{"formula": "Ce₂Ni₄InSi₃", "sg": "P4̄m2", "xc": "SevenNet-l3i5 (machine-learned potential)", "shear modulus (Hill average) [GPa]": 35.09, "Young's modulus (Hill average) [GPa]": 96.43, "elastic constant C11 [GPa]": 182.5, "elastic constant C12 [GPa]": 100.6, "elastic constant C13 [GPa]": 106.8, "elastic constant C33 [GPa]": 156.5}
{"formula": "Sr₂ZnSi", "sg": "Amm2", "xc": "PET-OMAD-S (machine-learned potential)", "shear modulus (Hill average) [GPa]": 19.86, "Young's modulus (Hill average) [GPa]": 49.75, "Poisson's ratio (Hill average)": 0.252, "longitudinal speed of sound in a polycrystal [km/s]": 3.911, "transverse speed of sound in a polycrystal [km/s]": 2.251, "elastic Debye temperature [K]": 243.8}
{"formula": "Ti2N2O", "sg": "Cmc21", "xc": "SevenNet-l3i5+D3(BJ) (machine-learned potential)", "shear modulus (Hill average) [GPa]": 18.77, "Young's modulus (Hill average) [GPa]": 51.53, "Poisson's ratio (Hill average)": 0.372, "longitudinal speed of sound in a polycrystal [km/s]": 5.692, "transverse speed of sound in a polycrystal [km/s]": 2.566, "elastic Debye temperature [K]": 340.0}
{"formula": "Ba₂SrMg₂Sb₄", "sg": "C2/m", "xc": "DFT-PBEsol", "shear modulus (Hill average) [GPa]": 20.20, "Young's modulus (Hill average) [GPa]": 50.66, "Poisson's ratio (Hill average)": 0.254, "longitudinal speed of sound in a polycrystal [km/s]": 3.483, "transverse speed of sound in a polycrystal [km/s]": 2.000, "elastic Debye temperature [K]": 206.6}